Task: estimate the DFT-r2SCAN result for orthorhombic ZrTaCo₂ (Amm2).
Answer: absolute local spin moment on Co including SOC 0.80 μB and total spin magnetic moment with spin-orbit coupling 0.08 μB per formula unit